Compound, Symmetry, Theory, Result
Fe10O13(OH)2Br2, "C2, No. 5", r2SCAN+U+rVV10, unit-cell volume 780.7 Å³; number of formula units Z 2; volume per atom 13.46 Å³
MgPd2As (magnesium palladium arsenide), "Fm-3m, No. 225", WC, unit-cell volume (16 atoms) 250.7 Å³; volume per atom 15.67 Å³
cinnabar-type mercury(II) selenide, "P3221, No. 154", LDA, unit-cell volume (Z = 3) 144.9 Å³
C6H18I2N2Pd, "C2/m, No. 12", rVV10, unit-cell volume (Z = 2) 661.1 Å³
HfIr3B2 (hafnium iridium boride), "P6/mmm, No. 191", r2SCAN, unit-cell volume (6 atoms) 77.04 Å³; volume per atom 12.84 Å³
Zr2InN (zirconium indium nitride), "R3m, No. 160", PET-OMAD-S (machine-learned potential), "unit-cell volume (hexagonal axes, Z = 3) 204.7 Å³"
ZrCoGe2 (zirconium cobalt germanide), "Pbam, No. 55", r2SCAN, unit-cell volume (Z = 12) 741.1 Å³
GeSi2, "P-3m1, No. 164", r2SCAN+rVV10, unit-cell volume (Z = 2) 124.8 Å³
WInO4 (tungsten indium oxide), "C2/m, No. 12", r2SCAN, unit-cell volume (Z = 4) 286.6 Å³
lanthanum scandium oxide, "P3m1, No. 156", r2SCAN+rVV10, unit-cell volume 68.71 Å³; number of atoms in the cell 5
Al-Co-Sn compound Al2CoSn, "P63/mmc, No. 194", SevenNet-l3i5 (machine-learned potential), unit-cell volume 130.1 Å³; number of atoms in the cell 8
IrTe2Br, "R3m, No. 160", r2SCAN+rVV10, "unit-cell volume (hexagonal axes, Z = 3) 361.2 Å³"